First-principles data

Calculations on electron carriers in PtIn8O8 (Fm-3m) with HSE06 with spin–orbit coupling yield a Seebeck coefficient at 600 K (doping 1e+18 per cm³) of -350 μV/K, a Seebeck coefficient at 600 K (doping 1e+19 per cm³) of -167 μV/K and a Seebeck coefficient at 600 K (doping 1e+20 per cm³) of -52 μV/K.